formula & symmetry & functional & result \\
\hline
CsCl-type lithium auride & - & r2SCAN & plasma frequency 7.76 eV; rms Fermi velocity ⟨v_F²⟩^(1/2) 12.3 ×10⁵ m/s; bulk resistivity × electron mean free path 10.6 ×10⁻¹⁶ Ω m² \\
ScLiCsBr$_5$ & C2/c & r²SCAN+rVV10 & hull distance 67 meV per atom; E$_{coh}$ per atom 3.66 eV atom⁻¹; ρ$_{calc}$ 3.68 g/cm^3 \\
Pd$_3$B on Ge(100) & - & r2SCAN & energy per unit interface area 0.26 J m-2 \\
GaAl$_3$AsSb$_3$ & Pmm2 & PBEsol & cell volume per atom 27.4 A^3/atom \\